Computed values

compound	space group	functional	result
Ag1 Mg1 Zn3	P2_1/m	r2SCAN meta-GGA	unit cell volume 163.3 Å³; number of atoms in the cell 10; volume per atom 16.33 Å³
Pd1 Pt1 Sc2	P4/mmm	PET-OMat-S (machine-learned potential)	volume of the unit cell (Z = 1) 72.64 Å³; volume per atom 18.16 Å³
Bi6 Po2 Se3 Te4	C2/m	r²SCAN+D4	cell volume 1010 Å³; number of formula units Z 2; volume per atom 33.66 Å³
CaIr4Sb12	Im-3	r2SCAN meta-GGA	unit-cell volume 831.3 Å³; number of atoms in the cell 34; volume per atom 24.45 Å³
B2 TiRu	-	revPBE	volume of the unit cell (Z = 1) 29.66 Å³; volume per atom 14.83 Å³
Cd3 Mg2 S3 Se2	R3m	BLYP	unit-cell volume (hexagonal axes) 819.1 Å³; number of atoms in the cell 30
spinel CdCr2Se4	-	DFT (PBE)	volume of the unit cell (Z = 8) 1282 Å³; volume per atom 22.89 Å³
alpha-Hf	-	optB88-vdW	unit cell volume (2 atoms) 44.12 Å³
As2 Ga4 In1 P3	R3m	DFT (PBE)	unit cell volume (hexagonal axes) 691.9 Å³; number of formula units Z 3
F6 Fe1 Rb1	R-3m	HSE06 hybrid DFT	conventional cell volume (hexagonal axes) 387.0 Å³; number of atoms in the cell 24; volume per atom 16.13 Å³
Br10 K3 Mo2 O1	I4/mmm	DFT (PBE)	volume of the conventional unit cell 1056 Å³; number of atoms in the cell 32; volume per atom 32.99 Å³
Bi1 Mg4 Pd1	C2/c	PET-OMat-S (machine-learned potential)	unit cell volume (Z = 4) 561.3 Å³
Ta1 Te4 Tl3	I-43m	DFT (PBE)	volume of the unit cell (16 atoms) 607.8 Å³; volume per atom 37.99 Å³
C1 Hf2 N1	P-3m1	PET-MAD-S 1.6 (machine-learned potential)	cell volume V (Z = 1) 48.11 Å³
Br6 Cs2 Hg1 Pd1	I4/mmm	r2SCAN meta-GGA	unit cell volume 695.8 Å³; number of atoms in the cell 20
CoCu	R-3m	DFT (PBE)	unit cell volume (hexagonal axes, Z = 3) 68.64 Å³
Ru2 Ti1	Fd-3m	DFT (PBEsol)	unit cell volume (24 atoms) 357.0 Å³
N2 W1	R-3m	PET-OMat-S (machine-learned potential)	volume of the unit cell (hexagonal axes, Z = 3) 90.64 Å³
K2OsO2BrCl3	Fmm2	r²SCAN+D3(BJ)-ATM	unit cell volume 858.0 Å³; number of formula units Z 4
Ba1 Br1 Cl1	P4/nmm	r2SCAN meta-GGA	cell volume V 213.4 Å³; number of atoms in the cell 6
N2 O1	Pnma	rev-vdW-DF2	unit cell volume (12 atoms) 183.1 Å³
Ga1 Nb2 Ta1	P4/mmm	HSE06 hybrid DFT	unit cell volume (4 atoms) 68.35 Å³; volume per atom 17.09 Å³
Ca1 Zn5	P6/mmm	DFT (PBEsol)	unit-cell volume 100.8 Å³; number of atoms in the cell 6
zinc-blende AlSb	-	r2SCAN meta-GGA	unit cell volume 235.8 Å³; number of formula units Z 4; volume per atom 29.47 Å³
BiGaSO6	P312	DFT (PBEsol)	unit cell volume 101.5 Å³; number of formula units Z 1
ordered CdS0.5Te0.5	P4/mmm	DFT (PBE)	conventional cell volume (4 atoms) 99.78 Å³; volume per atom 24.94 Å³
B1 Ni1 Pb1 Si1 Ti5	Pm	DFT (PBEsol)	unit-cell volume (9 atoms) 133.3 Å³; volume per atom 14.81 Å³
TeSe3	Cmmm	rev-vdW-DF2	volume of the conventional unit cell (Z = 2) 203.3 Å³
Cu2 Ge1 Hg1 S1 Se3	Cm	r2SCAN meta-GGA	unit cell volume (Z = 2) 358.0 Å³
Ba2 O1 Sn1 Sr1	P4/mmm	r2SCAN meta-GGA	unit-cell volume (Z = 1) 155.1 Å³
orthorhombic AgCNS	Pnnm	HSE06 hybrid DFT	volume of the unit cell 353.0 Å³; number of atoms in the cell 16
Ag3TeSe4	Imma	PET-OMAD-S (machine-learned potential)	unit cell volume (32 atoms) 691.6 Å³